Computed values

When TiBr2F in Immm is calculated with HSE, the theoretical Eg is 2.5 eV. We ran DD-r²SCANH on mercury zinc sulfide (HgZnS2) in Pna21 (biaxial ε∥ = +2%, (001) plane) and found that its theoretical Eg is 1.9 eV.